{"formula": "C15 NbBe2", "xc": "PBE", "unit cell volume (24 atoms) [Å³]": 278.4, "volume per atom [Å³]": 11.60}
{"formula": "C6 Mn1 Mo9 W2", "sg": "Cm", "xc": "r2SCAN", "volume of the unit cell (Z = 2) [Å³]": 444.6}
{"formula": "Ba1 Ni8 P4", "sg": "I4/m", "xc": "r2SCAN", "cell volume (Z = 2) [Å³]": 350.2, "volume per atom [Å³]": 13.47}
{"formula": "Se3 Sn1 Te1", "sg": "P63mc", "xc": "r2SCAN+rVV10", "unit cell volume (Z = 2) [Å³]": 275.1, "volume per atom [Å³]": 27.51}
{"formula": "Ba4 Se3 Te1", "sg": "Pm-3m", "xc": "PBEsol", "cell volume V [Å³]": 297.4, "number of atoms in the cell": 8}
{"formula": "Rh9 W2 Zn1", "sg": "P4/mmm", "xc": "r2SCAN", "volume of the conventional unit cell (12 atoms) [Å³]": 167.8}
{"formula": "Kr (krypton)", "sg": "Im-3m", "xc": "rVV10", "remark": "doubtful: two programs disagree under rVV10", "volume of the unit cell (2 atoms) [Å³]": 86.13, "volume per atom [Å³]": 43.07}
{"formula": "Fe1 La3 Sn1", "sg": "P4mm", "xc": "AM05", "unit cell volume (5 atoms) [Å³]": 138.7}
{"formula": "KNa3O2", "sg": "Pn-3m", "xc": "PET-OMAD-S (machine-learned potential)", "unit cell volume [Å³]": 195.4, "number of formula units Z": 2}
{"formula": "Al1 Ga1 S3", "sg": "R-3", "xc": "PBEsol", "volume of the conventional unit cell (hexagonal axes, 30 atoms) [Å³]": 525.3, "volume per atom [Å³]": 17.51}
{"formula": "Ga4 P3 Sb1", "sg": "Cm", "xc": "PBE", "unit cell volume [Å³]": 372.9, "number of formula units Z": 2}
{"formula": "Al1 Au2 Sc1", "sg": "Fm-3m", "xc": "r2SCAN", "volume of the unit cell (Z = 4) [Å³]": 281.0}
{"formula": "Sb2 Se5 Sn2", "sg": "P-3m1", "xc": "HSE06+D3", "unit cell volume [Å³]": 231.8, "number of atoms in the cell": 9}
{"formula": "Co6MnO8", "sg": "Fm-3m", "xc": "PBE", "remark": "not the ground state", "volume of the unit cell [Å³]": 601.7, "number of formula units Z": 4}
{"formula": "AlB2 (aluminum diboride)", "sg": "P6/mmm", "xc": "PBEsol", "volume of the conventional unit cell [Å³]": 25.38, "number of atoms in the cell": 3, "volume per atom [Å³]": 8.461}
{"formula": "As2 Ba1 Ge1 O8", "sg": "C2/m", "xc": "PET-OMAD-S+D3(BJ) (machine-learned potential)", "unit-cell volume [Å³]": 328.3, "number of formula units Z": 2, "volume per atom [Å³]": 13.68}
{"formula": "Zr4GaSi", "sg": "I422", "xc": "HSE06", "unit cell volume (Z = 2) [Å³]": 237.9, "volume per atom [Å³]": 19.83}
{"formula": "N4 Ta1 Y3", "sg": "Cmmm", "xc": "r2SCAN+rVV10", "unit cell volume (16 atoms) [Å³]": 210.6, "volume per atom [Å³]": 13.16}
{"formula": "Cl4 Li2 Ni1", "sg": "Cmmm", "xc": "r2SCAN+U", "volume of the unit cell (14 atoms) [Å³]": 261.9, "volume per atom [Å³]": 18.71}
{"formula": "B1 Fe4 N4", "sg": "I-4", "xc": "r2SCAN", "unit cell volume [Å³]": 176.4, "number of formula units Z": 2}
{"formula": "HfTiS4", "sg": "P2/m", "xc": "PBE+D3(BJ)", "volume of the unit cell [Å³]": 119.2, "number of atoms in the cell": 6}
{"formula": "rock-salt AlAs", "sg": "Fm-3m", "xc": "PET-OMAD-S (machine-learned potential)", "unit-cell volume (8 atoms) [Å³]": 144.1}
{"formula": "TiSHCl", "sg": "R3m", "xc": "HSE06+D3(BJ)", "conventional cell volume (hexagonal axes, 12 atoms) [Å³]": 164.2, "volume per atom [Å³]": 13.68}
{"formula": "Au2 Ge1 Si1 Y2", "sg": "Cm", "xc": "PBEsol", "unit cell volume [Å³]": 479.5, "number of formula units Z": 4, "volume per atom [Å³]": 19.98}
{"formula": "geikielite (MgTiO3)", "sg": "R-3", "xc": "PET-MAD (a learned potential that was trained on r2SCAN), at its own relaxed structure and not DFT's", "unit cell volume (hexagonal axes, Z = 6) [Å³]": 306.6}
{"formula": "γ-sodium ferrite", "xc": "r2SCAN+U", "conventional cell volume (Z = 4) [Å³]": 222.2}
{"formula": "Ga3AlN3Sb", "sg": "R3m", "xc": "r2SCAN", "conventional cell volume (hexagonal axes) [Å³]": 364.5, "number of formula units Z": 3}
{"formula": "C7Si5", "sg": "Pm", "xc": "PBEsol", "unit cell volume [Å³]": 111.7, "number of atoms in the cell": 12}
{"formula": "In1 Nb2 O6", "sg": "C2/m", "xc": "SevenNet-0 (machine-learned potential)", "conventional cell volume (Z = 2) [Å³]": 259.5}
{"formula": "Ir3 Ti2 Zr1", "sg": "P4/mmm", "xc": "r2SCAN", "unit-cell volume (6 atoms) [Å³]": 94.44, "volume per atom [Å³]": 15.74}
{"formula": "Cs2 Ge3 S8 Zn1", "sg": "P21/c", "xc": "PBE", "cell volume V (Z = 4) [Å³]": 1732}
{"formula": "Sc6 Se5", "sg": "C2/m", "xc": "r2SCAN", "unit cell volume [Å³]": 467.9, "number of formula units Z": 2}